DFT results

Compound	Symmetry	Functional	Result
Co₂MnN₃ (cobalt manganese nitride)	R3m	r2SCAN	volume of the unit cell (hexagonal axes) 168.8 Å³; number of atoms in the cell 18
Mo-Cu-Ni compound Mo₂Cu₃Ni₃	P-6m2	r2SCAN	volume of the unit cell 97.13 Å³; number of atoms in the cell 8
AlAsO₄	I4₁md	r2SCAN	volume of the unit cell (24 atoms) 215.0 Å³; volume per atom 8.960 Å³
Hf₃CN₂	Fmmm	PBE	volume of the unit cell (24 atoms) 287.0 Å³
Gd-Co-Pb compound GdCoPb₅	P4/mmm	PBEsol	volume of the unit cell 177.9 Å³; number of formula units Z 1
ZnInAlTe3Se	P1	r2SCAN+rVV10	volume of the unit cell (7 atoms) 211.2 Å³
Nb₂CoAs (niobium cobalt arsenide)	P2₁/m	r2SCAN	volume of the unit cell (8 atoms) 123.6 Å³
RaBaPt₂Si₂ (radium barium platinum silicide)	P2₁	r2SCAN	volume of the unit cell (12 atoms) 304.1 Å³
Cs2Te3	Cmc21	r2SCAN+rVV10	volume of the unit cell 892.0 Å³; number of formula units Z 4; volume per atom 44.60 Å³
Ba3SiS4O	R3m	LDA	volume of the unit cell (hexagonal axes, Z = 3) 710.2 Å³; volume per atom 26.31 Å³
Nb-Mo compound NbMo₆	R-3	PBEsol	volume of the unit cell (hexagonal axes, 21 atoms) 327.5 Å³; volume per atom 15.60 Å³
FrCdP (francium cadmium phosphide)	P4/nmm	r2SCAN+rVV10	volume of the unit cell 182.6 Å³; number of formula units Z 2
TiOF₂	P3₁21	r2SCAN+rVV10	volume of the unit cell 164.0 Å³; number of atoms in the cell 12; volume per atom 13.67 Å³
sphalerite-type CdSe	-	r2SCAN	volume of the unit cell (Z = 4) 231.2 Å³
Tl₄Ni₇(PO₄)₆	Cm	r2SCAN+U+rVV10	volume of the unit cell 987.3 Å³; number of atoms in the cell 82; volume per atom 12.04 Å³
Mg₆STe₃Se₂	C2/m	HSE06	volume of the unit cell 545.4 Å³; number of formula units Z 2
TaNbMn4	F-43m	SevenNet-0 (machine-learned potential)	volume of the unit cell 318.8 Å³; number of formula units Z 4; volume per atom 13.29 Å³
A15 Ta₃Sn	-	vdW-DF-C09	volume of the unit cell 146.9 Å³; number of atoms in the cell 8; volume per atom 18.37 Å³
Na₂AgAuSe₂ (sodium silver gold selenide)	P-6m2	PET-OMat-S (machine-learned potential)	volume of the unit cell (6 atoms) 142.0 Å³
Sn₂PbTe₃ (tin lead telluride)	P6₃22	LAK	volume of the unit cell 437.9 Å³; number of atoms in the cell 12
Cu-Ga-Cd compound CuGaCd	Pmmm	LDA	volume of the unit cell (Z = 1) 51.85 Å³; volume per atom 17.28 Å³
Co-Fe compound CoFe	R-3m	PET-OMat-S (machine-learned potential)	volume of the unit cell (hexagonal axes) 67.90 Å³; number of atoms in the cell 6
Hf-Zr-Pt-Au compound HfZrPtAu	P4mm	r2SCAN	volume of the unit cell 76.36 Å³; number of atoms in the cell 4
Zn₂Mn₂SeTe₃	P3m1	PBE	volume of the unit cell 185.2 Å³; number of formula units Z 1